Simulation summary

## NbRhGa2 (P4/mmm)
DFT-r2SCAN results
formation energy per atom: -0.51 eV atom⁻¹

## Mn3NiP2 (Pmc21)
DFT-r2SCAN results
formation energy per atom: -0.61 eV atom⁻¹

## ordered Hg0.4Cd0.6Se0.6Te0.4 (#8)
MACE-MPA-0 (machine-learned potential) results
formation energy per atom: -0.42 eV atom⁻¹

## CaHg2Se2S (#36)
r²SCAN+rVV10 results
formation energy per atom: -0.82 eV atom⁻¹

## YTi2CoIr (#107)
DFT-r2SCAN results
formation energy per atom: -0.56 eV atom⁻¹

## Ca3NP (#194)
DFT (LDA) results
formation energy per atom: -1.32 eV atom⁻¹

## MgIn2Ga9 (#123)
DFT-r2SCAN results
formation energy per atom: 0.08 eV atom⁻¹

## cubic Laves phase HoRh2
r²SCAN+D4 results
formation energy per atom: -0.80 eV atom⁻¹